Simulation summary

We ran DFT (r2SCAN) on SrTiPt₂Ga in I4̄m2, tetragonal and found that its computed band gap is 0.00 eV.